Calculated properties

Calculations on BaIrInSn (space group R3m) with r2SCAN meta-GGA yield a plasma frequency of 4.19 eV, a rms Fermi velocity of 5.76 ×10⁵ m/s, a resistivity times mean free path of 16.7 ×10⁻¹⁶ Ω m², a lowest plasma frequency of 3.45 eV, a highest plasma frequency of 4.52 eV and a resistivity times mean free path along best axis of 15.0 ×10⁻¹⁶ Ω m².